DFT results

According to DFT-r2SCAN, Mg4Pd2Sn5 (space group P2/m) (remark: metallic, and in good metals electrons carry most of the heat) has a B/G of 3.26, a compressional wave velocity of 3.66 km/s, a sound velocity v_T (shear mode) of 1.71 km/s, an average speed of sound of 1.92 km/s, a Debye temperature of 206 K and a κ_L,min of 0.51 W/(m·K).
According to DFT-r2SCAN, InPd4Ti5 (space group Pmmm) has an average Bader volume per Ti atom of 11.3 Å^3, an average Bader volume per Pd atom of 20.7 Å^3 and an average Bader volume per In atom of 22.4 Å^3.